Simulation summary

With DFT-PBEsol, we obtain for RbTaSe2 (P-6m2) an elastic constant C13 of 35.11 GPa, an elastic constant C33 of 122.9 GPa, an elastic constant C44 of 36.87 GPa, a Poisson's ratio (Hill average) of 0.253, a longitudinal speed of sound in a polycrystal of 3.905 km/s and a transverse speed of sound in a polycrystal of 2.245 km/s.

Calculations on B5N4P (I-4) with DFT-r2SCAN yield an elastic constant C13 of 147.1 GPa, an elastic constant C33 of 643.9 GPa, an elastic constant C44 of 345.8 GPa, a Poisson's ratio (Hill average) of 0.133, a Vickers hardness (empirical estimate) of 45.61 GPa and a longitudinal speed of sound in a polycrystal of 14.60 km/s.

Calculations on HfZrMoCu (P4mm) with DFT-PBEsol yield an elastic constant C13 of 100.6 GPa, an elastic constant C33 of 189.8 GPa, an elastic constant C44 of 49.75 GPa, a Drude plasma energy (mean over directions) of 4.894 eV, a Drude plasma energy (in the basal plane) of 4.974 eV and a Drude plasma energy (along c) of 4.728 eV.

Calculations on AgCuAl2S4 (I-42m) with HISS yield an elastic constant C13 of 63.56 GPa, an elastic constant C33 of 100.6 GPa, an elastic constant C44 of 37.54 GPa, a Poisson's ratio (Hill average) of 0.331, a longitudinal speed of sound in a polycrystal of 5.661 km/s and a transverse speed of sound in a polycrystal of 2.845 km/s.

Calculations on Fe9Al2Ge (P-3m1) with DFT-r2SCAN yield an elastic constant C13 of 74.48 GPa, an elastic constant C33 of 324.2 GPa, an elastic constant C44 of 59.18 GPa, a largest spin moment on one atom of 2.604 μB, a Poisson's ratio (Hill average) of 0.310 and a longitudinal speed of sound in a polycrystal of 5.950 km/s.

With DFT-PBEsol, we obtain for Pd3FePt4 (P4/mmm) (on the lattice of Mn3FePt4) an elastic constant C13 of 257.6 GPa, an elastic constant C33 of 339.3 GPa, an elastic constant C44 of 136.8 GPa, a largest spin moment on one atom of 2.933 μB, a Poisson's ratio (Hill average) of 0.375 and a longitudinal speed of sound in a polycrystal of 4.609 km/s.

With DFT-PBEsol, we obtain for Pd3Al (I4/mmm) an elastic constant C13 of 175.9 GPa, an elastic constant C33 of 225.5 GPa, an elastic constant C44 of 89.05 GPa, a Drude plasma energy (mean over directions) of 5.465 eV, a Drude plasma energy (in the basal plane) of 4.966 eV and a Drude plasma energy (along c) of 6.345 eV.

Calculations on Ti4CoPd (P4/mmm) with DFT-r2SCAN yield an elastic constant C13 of 125.8 GPa, an elastic constant C33 of 178.3 GPa, an elastic constant C44 of 88.64 GPa, a largest spin moment on one atom of 1.219 μB, a Poisson's ratio (Hill average) of 0.305 and a longitudinal speed of sound in a polycrystal of 5.995 km/s.

Calculations on MgMoIr2 (P4/mmm) with DFT-PBEsol yield an elastic constant C13 of 153.7 GPa, an elastic constant C33 of 251.4 GPa, an elastic constant C44 of 148.4 GPa, a Drude plasma energy (mean over directions) of 6.731 eV, a Drude plasma energy (in the basal plane) of 6.653 eV and a Drude plasma energy (along c) of 6.885 eV.

With DFT-PBEsol, we obtain for MgTi2Cu3 (P4/mmm) an elastic constant C13 of 98.25 GPa, an elastic constant C33 of 143.4 GPa, an elastic constant C44 of 68.54 GPa, a largest spin moment on one atom of 0.416 μB, a Poisson's ratio (Hill average) of 0.331 and a longitudinal speed of sound in a polycrystal of 5.291 km/s.

With DFT-r2SCAN, we obtain for Sr2NiO3I (P4/nmm) an elastic constant C13 of 14.45 GPa, an elastic constant C33 of 26.83 GPa, an elastic constant C44 of 10.45 GPa, a largest spin moment on one atom of 0.984 μB, a Poisson's ratio (Hill average) of 0.247 and a longitudinal speed of sound in a polycrystal of 3.437 km/s.

With DFT-PBEsol, we obtain for Ga2SSe2 (I41md) an elastic constant C13 of 8.75 GPa, an elastic constant C33 of 44.98 GPa, an elastic constant C44 of 17.74 GPa, a Poisson's ratio (Hill average) of 0.319, a longitudinal speed of sound in a polycrystal of 3.234 km/s and a transverse speed of sound in a polycrystal of 1.667 km/s.

With DFT-r2SCAN, we obtain for W2Co3Cu (R-3m) an elastic constant C13 of 162.1 GPa, an elastic constant C33 of 392.6 GPa, an elastic constant C44 of 82.44 GPa, a largest spin moment on one atom of 1.937 μB, a Poisson's ratio (Hill average) of 0.318 and a longitudinal speed of sound in a polycrystal of 5.385 km/s.

Calculations on LiInS2 (P3m1) with AM05 yield an elastic constant C13 of 21.02 GPa, an elastic constant C33 of 77.85 GPa, an elastic constant C44 of 3.90 GPa and a Poisson's ratio (Hill average) of 0.367.

With DFT (LDA), we obtain for CsNa2I3 (P-3m1) an elastic constant C13 of 17.95 GPa, an elastic constant C33 of 31.88 GPa, an elastic constant C44 of 15.73 GPa, a Poisson's ratio (Hill average) of 0.311, a longitudinal speed of sound in a polycrystal of 2.726 km/s and a transverse speed of sound in a polycrystal of 1.428 km/s.

Calculations on Ti2Ge3C5 (P3m1) with DFT-PBEsol yield an elastic constant C13 of 112.4 GPa, an elastic constant C33 of 283.3 GPa, an elastic constant C44 of 72.45 GPa, a Poisson's ratio (Hill average) of 0.284, a longitudinal speed of sound in a polycrystal of 7.639 km/s and a transverse speed of sound in a polycrystal of 4.194 km/s.

With DFT-r2SCAN, we obtain for NbSe (P63/mmc) (same cell size and shape as NbS) an elastic constant C13 of 243.7 GPa, an elastic constant C33 of 485.0 GPa, an elastic constant C44 of 244.1 GPa, a Poisson's ratio (Hill average) of 0.313, a longitudinal speed of sound in a polycrystal of 6.877 km/s and a transverse speed of sound in a polycrystal of 3.590 km/s.

Calculations on SrAgIn2 (R3m) with DFT-PBEsol yield an elastic constant C13 of 27.83 GPa, an elastic constant C33 of 44.99 GPa, an elastic constant C44 of 19.43 GPa, a Drude plasma energy (mean over directions) of 4.853 eV, a Drude plasma energy (in the basal plane) of 5.207 eV and a Drude plasma energy (along c) of 4.053 eV.